Simulation summary

formula & space group & system & method & remark & near-E$_F$ spin polarization [%] & maximum local spin moment [μB] \\
\hline
ReNb$_{2}$ZrS$_{8}$ & P3m1 & +1.6% equibiaxial strain in (0001) & v2-sregTM & doubtful: the cells may be in different spin or electronic states, so their differences needn't come from the stated change & 0.99 & 0.174 \\